Calculated properties

ZrAs$_{4}$O$_{12}$ (Pbcn) by DFT-r2SCAN -> conventional cell volume 1128 Å³, number of atoms in the cell 68
Rb3(OH)3·2H2O (Pm) by DFT-PBEsol -> conventional cell volume 183.0 Å³, number of atoms in the cell 15
In$_{8}$N$_{5}$As$_{3}$ (Pm) by DFT-PBE -> conventional cell volume 324.0 Å³, number of formula units Z 1, volume per atom 20.25 Å³
beta-brass (CuZn) by DFT-r2SCAN -> conventional cell volume (2 atoms) 24.86 Å³, volume per atom 12.43 Å³
PtCu$_{5}$ (C2/m) by SevenNet-0 (machine-learned potential) -> conventional cell volume 151.1 Å³, number of atoms in the cell 12
EuTh$_{2}$B$_{6}$C$_{3}$ (R$\bar{3}$m) by DFT-r2SCAN -> conventional cell volume (hexagonal axes, 36 atoms) 447.1 Å³
C$_{10}$H$_{34}$N$_{4}$Rb$_{2}$O$_{22}$P$_{4}$ (P$\bar{1}$) by r2SCAN+D3(BJ) (remark: doubtful) -> conventional cell volume 713.7 Å³, number of formula units Z 1
PtAlIn (P4/nmm) by rev-vdW-DF2 -> conventional cell volume (6 atoms) 119.3 Å³
CoNi$_{5}$Cu$_{2}$Al$_{8}$ (Cmmm) by PET-OMat-S (machine-learned potential) -> conventional cell volume (32 atoms) 391.4 Å³
V3Mn4Al (Pmmm) by DFT-r2SCAN -> conventional cell volume (8 atoms) 108.5 Å³
Pt$_{5}$Al (Cmmm) by DFT-r2SCAN -> conventional cell volume 179.2 Å³, number of formula units Z 2
La$_{4}$CoNi$_{3}$O$_{10}$ (P$\bar{1}$) by MACE-MPA-0 (machine-learned potential) -> conventional cell volume 241.3 Å³, number of atoms in the cell 18